Calculated properties

Ca6RhAg5 (Cmmm)
functional: r2SCAN
interband part of Im ε(ω) at a photon energy of 3 eV: 3.9
interband part of Im ε(ω) at a photon energy of 5 eV: 4.3

orthorhombic ZrNb5Mo6 (Immm)
functional: r2SCAN
interband part of Im ε(ω) at a photon energy of 0.5 eV: 69
interband part of Im ε(ω) at a photon energy of 0.75 eV: 40
interband part of Im ε(ω) at a photon energy of 1 eV: 31
interband part of Im ε(ω) at a photon energy of 1.25 eV: 29
interband part of Im ε(ω) at a photon energy of 1.5 eV: 19
interband part of Im ε(ω) at a photon energy of 2 eV: 20

CaYPt2 (P4/mmm)
functional: r2SCAN
interband part of Im ε(ω) at a photon energy of 3 eV: 5.9
interband part of Im ε(ω) at a photon energy of 5 eV: 6.7

tetragonal Sc2Cu3Ag (P4mm)
functional: r2SCAN
interband part of Im ε(ω) at a photon energy of 0.5 eV: 26
interband part of Im ε(ω) at a photon energy of 0.75 eV: 12
interband part of Im ε(ω) at a photon energy of 1 eV: 14
interband part of Im ε(ω) at a photon energy of 1.25 eV: 21
interband part of Im ε(ω) at a photon energy of 1.5 eV: 15
interband part of Im ε(ω) at a photon energy of 2 eV: 16

tetragonal CaLa2Ag3 (P4/mmm)
functional: r2SCAN
interband part of Im ε(ω) at a photon energy of 3 eV: 7.1
interband part of Im ε(ω) at a photon energy of 5 eV: 5.4

ScPd3Ga3 (R-3)
functional: r2SCAN
interband part of Im ε(ω) at a photon energy of 3 eV: 15
interband part of Im ε(ω) at a photon energy of 5 eV: 7.2

Zr5Sn4 (P63/mcm)
functional: r2SCAN
interband part of Im ε(ω) at a photon energy of 3 eV: 16
interband part of Im ε(ω) at a photon energy of 5 eV: 11

rhombohedral Sc2Cu2Zn15 (R-3m)
functional: r2SCAN
interband part of Im ε(ω) at a photon energy of 0.5 eV: 142
interband part of Im ε(ω) at a photon energy of 0.75 eV: 63
interband part of Im ε(ω) at a photon energy of 1 eV: 34
interband part of Im ε(ω) at a photon energy of 1.25 eV: 25
interband part of Im ε(ω) at a photon energy of 1.5 eV: 20
interband part of Im ε(ω) at a photon energy of 2 eV: 18